- Ru [R-3m]: BEEF-vdW unit cell volume (hexagonal axes, 9 atoms) 125.4 Å³
- cubic BaCaYPO6 [F-43m]: MACE-MPA-0 (machine-learned potential) unit cell volume 506.1 Å³, number of atoms in the cell 40